amorphous Ge0.9Dy0.1O1.95 on 4H-SiC
functional: r2SCAN
remark: a learned potential made the glass
volumetric mass density of the gate dielectric: 4.085 g/cc
insulator ε_∞: 2.720

monolayer molybdenum disulfide with an a-ScTaO4 overlayer
functional: r2SCAN
remark: a learned potential made the glass; this method failed its lab check
volumetric mass density of the gate dielectric: 5.611 g/cc
insulator ε_∞: 3.879

gallium nitride with an a-Hf0.6Sn0.4O2 overlayer
functional: r2SCAN
remark: a learned potential made the glass
volumetric mass density of the gate dielectric: 7.640 g/cc
insulator ε_∞: 3.959

4H-SiC with an a-Ba0.7Al0.3O1.15 overlayer
functional: r2SCAN
remark: a learned potential made the glass
volumetric mass density of the gate dielectric: 4.71 g/cc
insulator ε_∞: 3.22

SiGe3 with an a-Y0.9Ge0.1O1.55 overlayer
functional: r2SCAN
remark: a learned potential made the glass; this method failed its lab check
volumetric mass density of the gate dielectric: 4.911 g/cc
insulator ε_∞: 3.689